Computed values

With DD-RSH-CAM, we obtain for orthorhombic KLi₂Bi [Pmmn, no. 59] a computed VBM–CBM gap of 1.0 eV.
Calculations on orthorhombic YGaSi [Imma, no. 74] with r2SCAN yield a single-crystal elastic constant C44 of 68.0 GPa, a single-crystal elastic constant C55 of 61.9 GPa and a single-crystal elastic constant C66 of 60.4 GPa.